First-principles data

Lu₁₆Cu₁₅CrO₄₈ (P1); r2SCAN+U (remark: the magnetic order is undecided); magnetic moment per atom: 0.04 μ_B/atom
HfZrSnS₆ (R3), at 1 GPa; LDA; average volume per atom: 20.8 A^3/atom